Computed values

SrAgScSe₃ in P2₁/m, at 300 K / DFT-r2SCAN / κ_lat: 1.2 W/(m·K) / phonon thermal conductivity of the isotopically pure crystal: 1.2 W/(m·K) / polycrystalline lattice thermal conductivity (100 nm grain size): 0.90 W/(m·K) / phonon thermal diffusivity: 0.72 mm²/s / ρc_v: 1.63 MJ/(m³ K) / anharmonic linewidth/frequency (heat-capacity-weighted, %): 4.6
NdBr3 in Cmcm, at 300 K / r2SCAN+rVV10 / κ_lat (a axis): 3.1 W/(m·K) / b-axis lattice thermal conductivity: 0.67 W/(m·K) / κ_ph ∥ c: 2.4 W/(m·K)
HoBi₂O₄Br in P4/mmm, at 600 K / DFT-r2SCAN / κ_lat (a axis): 4.5 W/(m·K) / b-axis lattice thermal conductivity: 4.5 W/(m·K) / κ_ph ∥ c: 0.77 W/(m·K)
Pd5Al3 in Pbam, at 600 K / DFT-r2SCAN (remark: metallic, and in good metals electrons carry most of the heat; by r2SCAN, their part is 33 W/(m K) at 300 K; the lattice part leaves out scattering by electrons, so may be too high) / κ_lat (a axis): 1.6 W/(m·K) / b-axis lattice thermal conductivity: 1.4 W/(m·K) / κ_ph ∥ c: 1.6 W/(m·K)
K₂AgP in Cmcm, at 300 K / r2SCAN+rVV10 / κ_lat (a axis): 1.8 W/(m·K) / b-axis lattice thermal conductivity: 1.7 W/(m·K) / κ_ph ∥ c: 2.3 W/(m·K)
barium aluminum niobate (Ba₂AlNbO₆) in Fm3̄m, at 600 K / DFT-r2SCAN / κ_lat: 4.3 W/(m·K) / phonon thermal conductivity of the isotopically pure crystal: 4.3 W/(m·K) / polycrystalline lattice thermal conductivity (100 nm grain size): 3.3 W/(m·K) / phonon thermal diffusivity: 1.4 mm²/s / ρc_v: 3.06 MJ/(m³ K) / anharmonic linewidth/frequency (heat-capacity-weighted, %): 4.6
Al2CO in I-42d, at 300 K / DFT-r2SCAN / κ_lat (a axis): 39 W/(m·K) / b-axis lattice thermal conductivity: 39 W/(m·K) / κ_ph ∥ c: 46 W/(m·K)
Rb₂SnO₂ in P2₁2₁2₁, at 300 K / DFT-r2SCAN / κ_lat (a axis): 0.89 W/(m·K) / b-axis lattice thermal conductivity: 0.85 W/(m·K) / κ_ph ∥ c: 0.55 W/(m·K)
HfTaMoO₆ in P3̄1c, at 600 K / r2SCAN+U / κ_lat (a axis): 6.0 W/(m·K) / b-axis lattice thermal conductivity: 6.0 W/(m·K) / κ_ph ∥ c: 4.3 W/(m·K)
ZrTiO4 in P2/c, at 300 K / DFT-r2SCAN / κ_lat (a axis): 7.0 W/(m·K) / b-axis lattice thermal conductivity: 4.7 W/(m·K) / κ_ph ∥ c: 7.7 W/(m·K)
orthorhombic germanium monosulfide in Pnma, at 600 K / r2SCAN+rVV10 / κ_lat: 2.7 W/(m·K) / phonon thermal conductivity of the isotopically pure crystal: 2.8 W/(m·K) / polycrystalline lattice thermal conductivity (100 nm grain size): 2.3 W/(m·K) / phonon thermal diffusivity: 1.4 mm²/s / ρc_v: 1.93 MJ/(m³ K) / anharmonic linewidth/frequency (heat-capacity-weighted, %): 2.9
Li2EuGeS4 in I-42m, at 300 K / DFT-r2SCAN / κ_lat: 2.5 W/(m·K) / phonon thermal conductivity of the isotopically pure crystal: 2.5 W/(m·K) / polycrystalline lattice thermal conductivity (100 nm grain size): 1.8 W/(m·K) / phonon thermal diffusivity: 1.4 mm²/s / ρc_v: 1.79 MJ/(m³ K) / anharmonic linewidth/frequency (heat-capacity-weighted, %): 2.2
AlPSe₄ in P4̄2c, at 300 K / r2SCAN+rVV10 / κ_lat (a axis): 2.5 W/(m·K) / b-axis lattice thermal conductivity: 2.5 W/(m·K) / κ_ph ∥ c: 0.57 W/(m·K)
TiRu3O8 in Immm, at 300 K / DFT-r2SCAN (remark: metallic, and in good metals electrons carry most of the heat; the lattice part leaves out scattering by electrons, so may be too high) / κ_lat (a axis): 20 W/(m·K) / b-axis lattice thermal conductivity: 15 W/(m·K) / κ_ph ∥ c: 18 W/(m·K)
AgCuF6 in R-3, at 300 K / DFT-r2SCAN / κ_lat (a axis): 7.9 W/(m·K) / b-axis lattice thermal conductivity: 7.9 W/(m·K) / κ_ph ∥ c: 12 W/(m·K)
MoAl₄ in Cm, at 300 K / DFT-r2SCAN (remark: metallic, and in good metals electrons carry most of the heat; the lattice part leaves out scattering by electrons, so may be too high) / κ_lat (a axis): 5.4 W/(m·K) / b-axis lattice thermal conductivity: 2.8 W/(m·K) / κ_ph ∥ c: 4.6 W/(m·K)